According to r2SCAN+rVV10, InPbIO₆ [P312, No. 149] has a unit cell volume of 131.6 Å³, a number of atoms in the cell of 9 and a volume per atom of 14.62 Å³.

According to r2SCAN, Au₃Hg [P6₃/mmc, No. 194] has a volume of the conventional unit cell (8 atoms) of 146.9 Å³.